Computed values

Compound, System, Theory, (+1/0) CTL above the VBM [eV], (+1/0) CTL below the CBM [eV], (0/-1) CTL above the VBM [eV], (0/-1) CTL below the CBM [eV]
3C-SiC, Co_{i}, DFT-HSE06, 1.53, 0.70, 1.99, 0.24